First-principles data

Within r²SCAN, Zr3Ni6Zn2 [Im-3m] is found to have a partial DOS of Zr 4d states at E_F per eV and Zr atom of 0.83, a partial DOS of Ni 3d states at E_F per eV and Ni atom of 0.43 and a partial DOS of Zn 3d states at E_F per eV and Zn atom of 0.010.
InZr5S8 [Cm] was studied in r²SCAN, where its partial DOS of In 5s states at E_F per eV and In atom equals 0.029, its partial DOS of In 5p states at E_F per eV and In atom equals 0.18, its partial DOS of Zr 4d states at E_F per eV and Zr atom equals 1.14 and its partial DOS of S 3p states at E_F per eV and S atom equals 0.10.
CoNi2InC [P4/mmm] was studied in r²SCAN, where its partial DOS of Co 3d states at E_F per eV and Co atom equals 0.78, its partial DOS of Ni 3d states at E_F per eV and Ni atom equals 0.41, its partial DOS of In 5s states at E_F per eV and In atom equals 0.045, its partial DOS of In 5p states at E_F per eV and In atom equals 0.14 and its partial DOS of C 2p states at E_F per eV and C atom equals 0.29.
Within r²SCAN, LaCu2Au10 [Fmmm] is found to have a partial DOS of La 5d states at E_F per eV and La atom of 0.59, a partial DOS of La 4f states at E_F per eV and La atom of 0.093, a partial DOS of Cu 3d states at E_F per eV and Cu atom of 0.13 and a partial DOS of Au 5d states at E_F per eV and Au atom of 0.082.
Within r²SCAN, SrCo2Zn3 [P6/mmm] is found to have a partial DOS of Sr 4d states at E_F per eV and Sr atom of 0.38, a partial DOS of Co 3d states at E_F per eV and Co atom of 0.46 and a partial DOS of Zn 3d states at E_F per eV and Zn atom of 0.007.
Within r2SCAN+rVV10, Fr8AmO6 [R-3] is found to have a partial DOS of Am 6d states at E_F per eV and Am atom of 0.00, a partial DOS of Am 5f states at E_F per eV and Am atom of 0.75 and a partial DOS of O 2p states at E_F per eV and O atom of 0.070.
Within r²SCAN, Mg2Ir2Si [C2/c] is found to have a partial DOS of Ir 5d states at E_F per eV and Ir atom of 0.21 and a partial DOS of Si 3p states at E_F per eV and Si atom of 0.16.
Pd3Ag4 [Immm] was studied in r²SCAN, where its partial DOS of Pd 4d states at E_F per eV and Pd atom equals 0.49 and its partial DOS of Ag 4d states at E_F per eV and Ag atom equals 0.052.
Within r²SCAN, WCrRh6 [P-6m2] is found to have a partial DOS of W 5d states at E_F per eV and W atom of 0.36, a partial DOS of Cr 3d states at E_F per eV and Cr atom of 1.10 and a partial DOS of Rh 4d states at E_F per eV and Rh atom of 0.82.
LaFeCoP2 [I-4m2] was studied in r²SCAN, where its partial DOS of La 5d states at E_F per eV and La atom equals 0.57, its partial DOS of La 4f states at E_F per eV and La atom equals 0.13, its partial DOS of Fe 3d states at E_F per eV and Fe atom equals 0.59, its partial DOS of Co 3d states at E_F per eV and Co atom equals 0.40 and its partial DOS of P 3p states at E_F per eV and P atom equals 0.17.
Ti3Ir3Ge2Si [P-62m] was studied in r²SCAN, where its partial DOS of Ti 3d states at E_F per eV and Ti atom equals 1.63, its partial DOS of Ir 5d states at E_F per eV and Ir atom equals 0.56, its partial DOS of Ge 4s states at E_F per eV and Ge atom equals 0.016, its partial DOS of Ge 4p states at E_F per eV and Ge atom equals 0.11 and its partial DOS of Si 3p states at E_F per eV and Si atom equals 0.28.
Within r²SCAN, Sr2AuZn4Si3 [P-4m2] is found to have a partial DOS of Sr 4d states at E_F per eV and Sr atom of 0.33, a partial DOS of Au 5d states at E_F per eV and Au atom of 0.070, a partial DOS of Zn 3d states at E_F per eV and Zn atom of 0.013 and a partial DOS of Si 3p states at E_F per eV and Si atom of 0.35.